| compound | space group | method | result |
|---|---|---|---|
| ordered Fe₃Ga₀.₂Al₀.₈ | P4/mmm | r2SCAN meta-GGA | elastic shear modulus 47.2 GPa; Young's modulus 130 GPa; Poisson's ratio ν 0.37; mass per unit volume 6.98 g/cc; incompressibility K 171 GPa; AU 35 |
| Ca₂Li₃PN₄ | C2/m | r2SCAN meta-GGA | elastic shear modulus 53 GPa; Young's modulus 125 GPa |